Task: estimate the HSE06 + SOC result for CoAgS2 [R-3m].
Answer: Seebeck coefficient α at 600 K without doping -406 μV K⁻¹ and Seebeck coefficient α at 900 K without doping -302 μV K⁻¹

Q: What does r2SCAN meta-GGA give for HfCuZn4 [P4/mmm]?
A: The unscreened Drude plasma frequency ħω_p is 6.18 eV, the unscreened plasma energy (minimum over polarisation directions) is 4.63 eV, the lowest bulk plasmon energy is 14.75 eV, the −ε1/ε2 at 633 nm is 0.38, the percentage of solar radiation absorbed by an opaque slab is 34 % and the visible transmittance T_vis at a film thickness of 10 nm is 27 %.

Q: What does r2SCAN+rVV10 shifted to the HSE06 gap give for YbBr3 [C2/m]?
A: The calculated absorption onset energy minus bandgap is 0.04 eV, the E_onset (direct absorption, α = 10/μm) is 2.58 eV, the direct-transition absorption coefficient α(589 nm) is 0.00 per μm and the theoretical maximum power conversion efficiency of a 0.5 μm thick solar cell from direct absorption is 11.9 %.

Task: estimate the r2SCAN meta-GGA result for Li4PtGeO6 [C2].
Answer: effective mass mn* for electrons 6° away from [101] 2.4 m₀, me* along b 4.3 m₀ and effective mass mn* for electrons 6° away from [10−1] 6.6 m₀

Q: What does r2SCAN+U give for CuAgO2 [R-3m]?
A: The E_f is -0.50 eV atom⁻¹.

Task: estimate the r2SCAN+rVV10 result for C10H13ClO2 [P2_1].
Answer: stiffness matrix element C46 1.2 GPa

Q: What does r2SCAN meta-GGA give for Sr4CaTa3O12 [Im-3m]?
A: The cell volume per atom is 13.7 Å³ per atom.

Q: What does r2SCAN meta-GGA give for Cu4NiCo2 [P1]?
A: The cell volume per atom is 11.2 Å³ per atom.